DFT results

At the DFT-r2SCAN level, SrIr<sub>4</sub>Ga<sub>6</sub> in #187 shows a bandwidth of hyperbolic dispersion of 0.00 eV and a mean ε2 over 800–2500 nm (interband only, no Drude term) of 52.
At the DFT-r2SCAN level, VW in #65 shows a CIELAB lightness L* of 80, an a* (CIELAB colour) of 1, a colour coordinate b* of 2 and a CIELAB chroma of 2.
According to DFT-r2SCAN, Ti8C3N3S2 in P-3m1 has a bulk resistivity times mean free path along the axis where the product is largest of 31.3 ×10⁻¹⁶ Ω m².
According to DFT-PBEsol, the (11-20) face of PtNi<sub>3</sub>Cu<sub>2</sub>Al<sub>4</sub> in #156 (8.0 Å thick film) has a calculated energy gap of 0.00 eV.
At the r²SCAN+rVV10 level, C<sub>11</sub>H<sub>15</sub>NO<sub>2</sub> in #4 shows a ΔH<sub>f</sub> of -0.20 eV per atom.
At the r²SCAN+rVV10 level, KMnPuS3 in Cmcm shows a 3p-projected electron count per K site in the occupied bands of 6.0, a normalized first moment of the occupied K 3p projected density of states about the VBM of -14.29 eV, a 3d-projected electron count per Mn site in the occupied bands of 5.3, a normalized first moment of the occupied Mn 3d projected density of states about the VBM of -3.39 eV, a 6d-projected electron count per Pu site in the occupied bands of 2.1 and a 5f-projected electron count per Pu site in the occupied bands of 5.3.
At the DFT-PBEsol level, ScRuCo<sub>2</sub>C in #123 (biaxially strained by -2% in the (001) plane) shows a lowest optical phonon frequency at Γ (imaginary shown as negative) of 126.9 1/cm.
At the DFT-HSE06 level, a Bi<sub>Y</sub> center in YBiO<sub>3</sub> in #62 (remark: further charges may be stable) shows a (+2/0) transition level above the valence band of 0.55 eV and a (+2/0) transition level below the conduction band of 3.39 eV.
According to r²SCAN+U, Mg<sub>2</sub>ZnNiO<sub>4</sub> in #10 has a 3d-projected electron count per Zn site in the occupied bands of 9.9, a normalized first moment of the occupied Zn 3d projected density of states about the VBM of -4.48 eV, a 3d-projected electron count per Ni site in the occupied bands of 8.2, a normalized first moment of the occupied Ni 3d projected density of states about the VBM of -2.65 eV, a 2p-projected electron count per O site in the occupied bands of 5.4 and a normalized first moment of the occupied O 2p projected density of states about the VBM of -2.69 eV.
At the DFT-r2SCAN level, Zr<sub>3</sub>Ni<sub>7</sub>P<sub>4</sub> in #12 shows a minimum Ni–P interatomic distance of 2.25 Å and a minimum Zr–P interatomic distance of 2.70 Å.
At the DFT-PBEsol level, Pt<sub>2</sub>P<sub>3</sub>N in #4 (remark: doubtful: the gap is so narrow that the bands may be inverted) shows a hole eff. mass (directional harmonic avg.) of 0.239 m_0.
At the r²SCAN+rVV10 level, amorphous silicon lanthanum oxide (La/(Si+La) = 0.25) (remark: a learned potential made the glass) shows a harmonic phonon specific heat at 100 K of 0.220 J/g·K, a harmonic phonon specific heat at 150 K of 0.326 J/g·K, a harmonic phonon specific heat at 200 K of 0.411 J/g·K, a harmonic phonon specific heat at 250 K of 0.481 J/g·K, a harmonic phonon specific heat at 300 K of 0.538 J/g·K and a harmonic phonon specific heat at 400 K of 0.623 J/g·K.